First-principles data

formula & symmetry & method & remark & result \\
\hline
CuMgNaTe2 & #115 & PET-OMat-S (machine-learned potential) & - & volume of the conventional unit cell (5 atoms) 141.3 Å³; volume per atom 28.26 Å³ \\
CoGaSr & #129 & r2SCAN+rVV10 & - & volume of the conventional unit cell 135.2 Å³; number of formula units Z 2; volume per atom 22.54 Å³ \\
FeO6Si2Sr & #2 & r2SCAN+U & - & volume of the conventional unit cell 251.8 Å³; number of formula units Z 2; volume per atom 12.59 Å³ \\
boron nitride & #42 & DFT-LDA & - & volume of the conventional unit cell (Z = 4) 69.00 Å³ \\
Fe2Sc & #227 & SevenNet-l3i5 (machine-learned potential) & - & volume of the conventional unit cell (24 atoms) 338.6 Å³ \\
SnSi3 & Pmn21 & PET-OMAD-S (machine-learned potential) & - & volume of the conventional unit cell (8 atoms) 185.1 Å³ \\
C10H24CuN4O14 & #2 & r2SCAN+rVV10 & - & volume of the conventional unit cell 444.1 Å³; number of formula units Z 1; volume per atom 8.380 Å³ \\
neodymium oxide fluoride & #216 & r2SCAN+rVV10 & - & volume of the conventional unit cell 176.3 Å³; number of atoms in the cell 12; volume per atom 14.69 Å³ \\
CdCu3O4 & #156 & PBE+U & doubtful & volume of the conventional unit cell (8 atoms) 103.0 Å³ \\
InN2Sc & #156 & BLYP & - & volume of the conventional unit cell 63.83 Å³; number of formula units Z 1 \\
NiRh3Ga2 & P4/mmm & DFT (r2SCAN) & - & volume of the conventional unit cell 79.02 Å³; number of formula units Z 1; volume per atom 13.17 Å³ \\
TiNbMo2 & Fm-3m & DFT (PBE) & - & volume of the conventional unit cell (16 atoms) 261.4 Å³ \\
YZnGa & P-6m2 & DFT-LDA & - & volume of the conventional unit cell 112.1 Å³; number of atoms in the cell 6; volume per atom 18.69 Å³ \\
HfPbPt2 & #123 & DFT-LDA & - & volume of the conventional unit cell 73.22 Å³; number of atoms in the cell 4 \\
Mo6TlTe8 & R-3 & DFT (PBEsol) & - & volume of the conventional unit cell (hexagonal axes, Z = 3) 1115 Å³ \\
BaGe3Pt & #107 & DFT (r2SCAN) & - & volume of the conventional unit cell (10 atoms) 216.6 Å³ \\
AsMgNa & #129 & PET-MAD-S 1.6 (machine-learned potential) & - & volume of the conventional unit cell (6 atoms) 136.4 Å³ \\
BaN2 & C2/c & DFT (PBEsol) & - & volume of the conventional unit cell (Z = 4) 213.0 Å³ \\
SSeV2 & #187 & MACE-MPA-0 (machine-learned potential) & not the ground state; doubtful: it relaxed to a cell whose proportions differ from the given one's by over 8% & volume of the conventional unit cell 58.85 Å³; number of formula units Z 1 \\
Ga2GeSe & P-4m2 & r2SCAN+rVV10 & - & volume of the conventional unit cell (Z = 1) 93.88 Å³ \\
BaCaClP & #160 & AM05 & - & volume of the conventional unit cell (hexagonal axes, 12 atoms) 355.5 Å³ \\
CMoN3Ta3 & #44 & r2SCAN+rVV10 & - & volume of the conventional unit cell (16 atoms) 169.9 Å³ \\
SrLa2Zn3 & P4/mmm & DFT (r2SCAN) & - & volume of the conventional unit cell (6 atoms) 164.4 Å³ \\
AlIn2Zr3 & #123 & r2SCAN+SOC & - & volume of the conventional unit cell (Z = 1) 126.2 Å³ \\